Simulation summary

At the DFT-r2SCAN level, NiCuZn2 [Cmmm] shows an interband imaginary permittivity ε″ at 3 eV of 12 and an interband imaginary permittivity ε″ at 5 eV of 8.6.
According to DFT-r2SCAN, BaTiO3 [P2_1/m] has an absolute value of eQV_zz/h at the titanium nucleus of 18.8 MHz and a highest Ti NQR frequency of 3.94 MHz.
At the r²SCAN with HSE06 band edges level, a GdB2/Ge (100) Schottky junction (remark: this method failed its lab check; 4f levels left out) shows an n-type Schottky barrier height of 0.18 eV and a p-type Schottky barrier height of 0.47 eV.
According to r²SCAN+rVV10, PbB2Br8 [C2/c] has a minimum boron–bromine bond distance d_min of 1.95 angstrom and a minimum lead–bromine bond distance d_min of 3.07 angstrom.